Computed values

Compound  Symmetry  Functional  Undoped conductivity over relaxation time (third, 300 K) [×10¹⁸ per Ω m s]  Undoped conductivity over relaxation time (third, 600 K) [×10¹⁸ per Ω m s]  Undoped conductivity over relaxation time (third, 900 K) [×10¹⁸ per Ω m s]
As4 Hf2 Ni1 Pd3 Zr1  #6  HSE06 with spin–orbit coupling  8.0  8.4  9.2